First-principles data

compound	space group	functional	unit cell volume [Å³]	number of formula units Z	volume per atom [Å³]
Na(O<sub>2</sub>)<sub>2</sub>	C2/m, monoclinic	DFT (r2SCAN)	129.1	2	12.91